crystal	symmetry	system	method	remark	result
BiIrZr	F-43m	-	r2SCAN with spin–orbit coupling	The undoped crystal's own electrons and holes change the coefficient by 10 μV/K or more up to 10¹⁸ per cm³ at 600 K and up to 10¹⁹ at 900 K, and the second set's often at heavier doping and lower temperature too. Those values, of which some even have their sign reversed, hang on the gap, and on giving electrons and holes the same relaxation time. HSE06 gives these bands a gap of 0.77 eV	intrinsic charge-carrier density (ni, 300 K) 1.2e+15 cm⁻³; intrinsic charge-carrier density (ni, 600 K) 2.3e+17 cm⁻³; intrinsic charge-carrier density (ni, 900 K) 2e+18 cm⁻³
CoNi3Al3	Imm2	-	HSE06	-	density of electronic states g(E) within roughly 0.2 eV on either side of the Fermi level 0.309 states/eV per atom; spin polarisation near the Fermi level -2.75 %; max. atomic spin moment ms 1.901 Bohr magnetons
Zn2BeTe3	P3m1	P = 1.5 GPa	r2SCAN	-	average volume per atom 25.9 Å³ per atom
film of VH2 (111) (Fm-3m) on 6H SiC (10-10)	-	-	r2SCAN+rVV10 with HSE06 band edges	this method failed a lab check: a barrier's change between two metals on one substrate	Ec − EF at the interface 1.24 eV; EF − Ev at the interface 1.68 eV
InMg2AgS4	Cm	-	r2SCAN shifted to the HSE06 gap	-	refractive index extrapolated to infinite wavelength 2.20; high-frequency dielectric constant 4.84; n(589 nm) 2.35; birefringence in the long-wavelength limit 0.033; birefringence at 589 nm 0.133; lowest photon energy with direct absorption coefficient α_dir ≥ 1 μm⁻¹ 1.93 eV
PtSn2Hf2S10	P-3m1	-	DD-r2SCANH	-	calculated minimum direct band gap 2.422 eV
SnTaNi2	P6_3/mmc	-	r2SCAN	-	unscreened plasma energy of the conduction electrons 3.03 eV; minimum principal-axis bare plasma energy ħω_p,min 2.86 eV; energy of the lowest plasmon mode 16.61 eV; solar absorptivity of the opaque material 49 %; visible light transmittance of a 10 nm film 18 %; width of the hyperbolic region 0.00 eV
GaLaSrS4	P2_1/m	-	HSE06	-	calculated VBM–CBM gap 2.41 eV
C13H13AgN4O3S	P-1	-	r2SCAN+rVV10 shifted to the HSE06 gap	-	refractive index extrapolated to infinite wavelength 1.87; high-frequency dielectric constant 3.49; n(589 nm) 1.96; birefringence in the long-wavelength limit 0.566; birefringence at 589 nm 0.708; reciprocal dispersive power 12
(001) AuNbTi surface	P4/nmm	9.2 Å thick	r2SCAN	-	mean NN distance 2.794 angstrom; film thickness (nucleus to nucleus) 7.625 angstrom; shortest interatomic distance 2.780 angstrom
Au2Lu	I4/mmm	-	r2SCAN	-	electric field gradient Vzz at Lu -0.95 ×10²¹ V/m²; EFG asymmetry (Lu) 0.00; absolute value of eQV_zz/h at the lutetium nucleus 80.3 MHz; Lu NQR frequency ν_NQR (highest line) 17.2 MHz
GeP2	Pa-3	-	r2SCAN	-	average volume per atom 17.6 Å³ per atom
Al2Ir2MnCrTi2	P-4m2	-	r2SCAN	-	electric field gradient Vzz at Ti -1.87 ×10²¹ V/m²; EFG asymmetry (Ti) 0.92; absolute value of eQV_zz/h at the titanium nucleus 11.1 MHz; Ti NQR frequency ν_NQR (highest line) 2.17 MHz; electric field gradient Vzz at Cr 1.63 ×10²¹ V/m²; EFG asymmetry (Cr) 0.07
CdNi4Sc	F-43m	-	SCAN	-	average volume per atom 13.0 Å³ per atom
Zn2Au5Pd4	P2/m	-	r2SCAN	-	formation energy -0.24 eV per atom
Rh2Ta	Cmcm	-	PBEsol+DMFT	-	largest long-lived d-shell local moment in the paramagnetic state 0.060 Bohr magnetons; largest equal-time local magnetic moment of any d shell 1.251 Bohr magnetons; quasiparticle mass renormalization 1.090
Ag2PS3	Imm2	on the lattice of Ag2AsS3	SG4	-	calculated VBM–CBM gap 0.00 eV
Sn2Ca6NF	Fm-3m	-	r2SCAN	-	calculated minimum vertical gap between the valence and conduction bands 0.38 eV; calculated band gap with SOC 0.27 eV
RhRb4SbBr12	P4/mmm	-	r2SCAN+rVV10	-	average volume per atom 31.5 Å³ per atom
PtS	P42/mmc	-	r2SCAN with spin–orbit coupling	The undoped crystal's own electrons and holes change the coefficient by 10 μV/K or more up to 10¹⁸ per cm³ at 600 K and up to 10¹⁹ at 900 K, and the second set's often at heavier doping and lower temperature too. Those values, of which some even have their sign reversed, hang on the gap, and on giving electrons and holes the same relaxation time. r2SCAN usually makes a gap too narrow. HSE06 gives these bands a gap of 1.48 eV	σ/τ at zero doping and T = 600 K 0.0090 ×10¹⁸ per Ω m s; σ/τ at zero doping and T = 900 K 0.19 ×10¹⁸ per Ω m s
Ga2In2Y5	Cmce	-	r2SCAN	-	first-neighbor distance r(Ga–Ga) 2.59 angstrom; nearest-neighbour bond length d(Y–Ga) 3.03 angstrom; nearest-neighbour bond length d(Y–In) 3.13 angstrom
Ga2Cu3Dy	P6/mmm	-	r2SCAN	-	G-modulus 56.2 GPa; Young's modulus E 145 GPa; negative ratio of transverse to axial strain 0.29; density 8.76 g/cc; K 113 GPa; AU 0.20
Cu2SrF8	C2/m	-	r2SCAN+rVV10	-	single-crystal elastic constant C11 34.7 GPa; single-crystal elastic constant C12 37.0 GPa; single-crystal elastic constant C13 17.3 GPa; single-crystal elastic constant C22 126 GPa; single-crystal elastic constant C23 38.5 GPa; single-crystal elastic constant C33 44.8 GPa
BaSr3N2H2	Cm	-	r2SCAN	-	nearest-neighbour bond length d(Sr–N) 2.58 angstrom; nearest-neighbour bond length d(Ba–N) 2.67 angstrom; nearest-neighbour bond length d(Sr–H) 2.73 angstrom